We ran LDA on CdPbO2 [P4mm, No. 99] and found that its computed smallest valence-to-conduction band gap at the same k-point is 1.369 eV.